Computed values

crystal & symmetry & method & energy of mixing ΔE_mix (reference states: Pb₃Hg₃SeTe₅ and Pb₃Hg₃SeS₅, both in space group Cm) [meV atom⁻¹] \\
\hline
monoclinic Pb₃Hg₃SeTeS₄ & Cm & r2SCAN & 24.84 \\